Calculated properties

formula & symmetry & functional & result \\
\hline
CuNiSbSe3 & P212121 & DFT (r2SCAN) & nearest-neighbour bond length d(Ni–Se) 2.33 Å; nearest-neighbour bond length d(Cu–Se) 2.38 Å; nearest-neighbour bond length d(Sb–Se) 2.64 Å \\
hexagonal AsBaNi & P6$_{3}$/mmc & DFT (r2SCAN) & nearest-neighbour bond length d(Ni–As) 2.39 Å; nearest-neighbour bond length d(Ba–Ni) 3.39 Å; nearest-neighbour bond length d(Ba–As) 3.40 Å \\
cubic B$_{6}$Co$_{21}$Sn$_{2}$ & Fm$\bar{3}$m & DFT (r2SCAN) & nearest-neighbour bond length d(Co–B) 2.07 Å; d$_{NN}$(Co–Co) 2.37 Å; nearest-neighbour bond length d(Co–Sn) 2.47 Å \\
NiPS & Pca21 & DFT (r2SCAN) & nearest-neighbour bond length d(P–S) 2.13 Å; nearest-neighbour bond length d(Ni–P) 2.29 Å \\
hexagonal AgO$_{4}$STl & P6$_{3}$ & DFT (r2SCAN) & nearest-neighbour bond length d(S–O) 1.48 Å; nearest-neighbour bond length d(Ag–O) 2.30 Å; nearest-neighbour bond length d(Tl–O) 2.93 Å \\
monoclinic Pd$_{5}$Se$_{12}$Te & C2/m & r2SCAN+rVV10 & nearest-neighbour bond length d(Pd–Se) 2.51 Å; nearest-neighbour bond length d(Te–Se) 2.76 Å \\
Ra2PaAs3 & C2/m & r2SCAN+rVV10 & nearest-neighbour bond length d(Pa–As) 2.90 Å; nearest-neighbour bond length d(Ra–As) 3.23 Å \\
rhombohedral CuGa$_{3}$Rh$_{4}$ & R$\bar{3}$m & DFT (r2SCAN) & nearest-neighbour bond length d(Rh–Ga) 2.53 Å; nearest-neighbour bond length d(Rh–Cu) 2.60 Å \\
TlMnF4·H2O & C2/c & r2SCAN+U & nearest-neighbour bond length d(O–H) 0.98 Å; nearest-neighbour bond length d(H–F) 1.70 Å; nearest-neighbour bond length d(Mn–F) 1.82 Å; nearest-neighbour bond length d(Tl–F) 2.71 Å \\
monoclinic calcium thiosilicate (Ca$_{2}$SiS$_{4}$) & P2$_{1}$ & DFT (r2SCAN) & nearest-neighbour bond length d(Si–S) 2.11 Å; nearest-neighbour bond length d(Ca–S) 2.83 Å \\
monoclinic Br$_{4}$K$_{2}$O$_{2}$U & C2/m & r2SCAN+rVV10 & nearest-neighbour bond length d(U–O) 1.77 Å; nearest-neighbour bond length d(U–Br) 2.83 Å; nearest-neighbour bond length d(K–Br) 3.35 Å \\
monoclinic CrNi$_{6}$Rh$_{2}$ & C2/m & DFT (r2SCAN) & d$_{NN}$(Ni–Ni) 2.47 Å; nearest-neighbour bond length d(Ni–Rh) 2.51 Å; nearest-neighbour bond length d(Cr–Rh) 2.55 Å \\
Ca2PtAuAl4 & Amm2 & DFT (r2SCAN) & nearest-neighbour bond length d(Pt–Al) 2.54 Å; nearest-neighbour bond length d(Au–Al) 2.61 Å; nearest-neighbour bond length d(Ca–Pt) 2.91 Å; nearest-neighbour bond length d(Ca–Au) 2.94 Å \\
tetragonal AuGaLa$_{2}$ & P4/mmm & DFT (r2SCAN) & nearest-neighbour bond length d(La–Au) 3.27 Å; nearest-neighbour bond length d(La–Ga) 3.27 Å \\
rhombohedral Cl$_{6}$CsHg$_{2}$Li & R$\bar{3}$ & r2SCAN+rVV10 & nearest-neighbour bond length d(Li–Cl) 2.58 Å; nearest-neighbour bond length d(Hg–Cl) 2.65 Å; nearest-neighbour bond length d(Cs–Cl) 3.46 Å \\
tetragonal Al$_{16}$La$_{4}$Ni$_{3}$ & P4/mmm & DFT (r2SCAN) & nearest-neighbour bond length d(Ni–Al) 2.46 Å; d$_{NN}$(Al–Al) 2.60 Å; nearest-neighbour bond length d(La–Al) 3.10 Å \\
La2In3Sn3 & Pmmm & DFT (r2SCAN) & d$_{NN}$(In–In) 3.33 Å; nearest-neighbour bond length d(La–Sn) 3.34 Å; nearest-neighbour bond length d(In–Sn) 3.36 Å \\
rhombohedral HfN$_{8}$Na$_{4}$U$_{3}$ & R$\bar{3}$m & DFT (r2SCAN) & nearest-neighbour bond length d(U–N) 2.24 Å; nearest-neighbour bond length d(Hf–N) 2.25 Å; nearest-neighbour bond length d(Na–N) 2.65 Å \\
hexagonal Ag$_{4}$ScSn & P6/mmm & DFT (r2SCAN) & d$_{NN}$(Ag–Ag) 2.77 Å; nearest-neighbour bond length d(Sc–Sn) 2.92 Å \\
Cs3LaPm2Te6 & C2/m & r2SCAN+rVV10 & nearest-neighbour bond length d(Pm–Te) 3.18 Å; nearest-neighbour bond length d(La–Te) 3.23 Å; nearest-neighbour bond length d(Cs–Te) 3.77 Å \\
triclinic Mn$_{2}$O$_{14}$P$_{4}$Sr & P$\bar{1}$ & r2SCAN+U & nearest-neighbour bond length d(P–O) 1.50 Å; nearest-neighbour bond length d(Mn–O) 1.88 Å; nearest-neighbour bond length d(Sr–O) 2.53 Å \\
tetragonal AlFe$_{5}$Mn$_{2}$ & I4/mmm & DFT (r2SCAN) & nearest-neighbour bond length d(Fe–Al) 2.51 Å; d$_{NN}$(Fe–Fe) 2.51 Å; d$_{NN}$(Mn–Mn) 2.52 Å \\
monoclinic NbTe$_{3}$Zr & C2/m & r2SCAN+rVV10 & nearest-neighbour bond length d(Nb–Te) 2.77 Å; nearest-neighbour bond length d(Zr–Te) 2.93 Å \\
monoclinic MgRhSr$_{4}$ & C2/c & DFT (r2SCAN) & nearest-neighbour bond length d(Sr–Rh) 3.02 Å; nearest-neighbour bond length d(Sr–Mg) 3.62 Å \\
rhombohedral As$_{3}$PTe$_{3}$Y$_{8}$ & R$\bar{3}$m & r2SCAN+rVV10 & nearest-neighbour bond length d(Y–P) 2.82 Å; nearest-neighbour bond length d(Y–As) 2.83 Å; nearest-neighbour bond length d(Y–Te) 3.07 Å \\
orthorhombic Ga$_{4}$IrY & Pmma & DFT (r2SCAN) & nearest-neighbour bond length d(Ir–Ga) 2.38 Å; d$_{NN}$(Ga–Ga) 2.60 Å; nearest-neighbour bond length d(Y–Ir) 2.93 Å \\
orthorhombic Cu$_{2}$Mg$_{6}$Zn & Immm & DFT (r2SCAN) & d$_{NN}$(Cu–Cu) 2.39 Å; nearest-neighbour bond length d(Mg–Cu) 2.60 Å; nearest-neighbour bond length d(Cu–Zn) 2.69 Å; nearest-neighbour bond length d(Mg–Zn) 2.85 Å \\
UCl3F & C2/m, no. 12 & r2SCAN+rVV10 & nearest-neighbour bond length d(U–F) 2.16 Å; nearest-neighbour bond length d(U–Cl) 2.63 Å \\
C34H38N4O2 & P-1 & r2SCAN+rVV10 & nearest-neighbour bond length d(C–H) 1.08 Å; nearest-neighbour bond length d(C–N) 1.16 Å; nearest-neighbour bond length d(C–O) 1.36 Å; d$_{NN}$(C–C) 1.37 Å \\
monoclinic As$_{2}$Cs$_{2}$H$_{5}$ & Cc & DFT (r2SCAN) & d$_{NN}$(H–H) 0.75 Å; nearest-neighbour bond length d(As–H) 1.52 Å; nearest-neighbour bond length d(Cs–H) 2.93 Å \\
tetragonal AtPZn$_{2}$ & I$\bar{4}$2d & r2SCAN+rVV10 & nearest-neighbour bond length d(Zn–P) 2.28 Å; nearest-neighbour bond length d(Zn–At) 2.96 Å \\
tetragonal As$_{2}$Cu$_{4}$La & P4$_{2}$/mnm & DFT (r2SCAN) & nearest-neighbour bond length d(Cu–As) 2.48 Å; nearest-neighbour bond length d(La–As) 3.04 Å \\